Within PBEsol, hexagonal HfZr2 [P6/mmm, No. 191] is found to have a unit cell volume (Z = 1) of 65.48 Å³.